1. C14H12N2O4SZn [P-1, No. 2]: r2SCAN+rVV10 mean Bader charge (N) -1.36 e, mean Bader charge (H) 0.09 e, mean Bader charge (Zn) 1.33 e, mean Bader charge (C) 0.14 e, mean Bader charge (O) -1.41 e, mean Bader charge (S) 4.04 e
2. C6H8FNO2 [P4_1, No. 76]: r2SCAN+rVV10 mean Bader charge (C) 0.48 e, mean Bader charge (H) 0.12 e, mean Bader charge (O) -1.09 e, mean Bader charge (N) -0.99 e, mean Bader charge (F) -0.68 e
3. TlCsB2I8 [R-3, No. 148]: r2SCAN+rVV10 mean Bader charge (Cs) 0.83 e, mean Bader charge (Tl) 0.62 e, mean Bader charge (B) 0.56 e, mean Bader charge (I) -0.32 e
4. ScAu6Zn6 [Immm]: r²SCAN mean Bader charge (Sc) 1.73 e, mean Bader charge (Au) -0.72 e, mean Bader charge (Zn) 0.43 e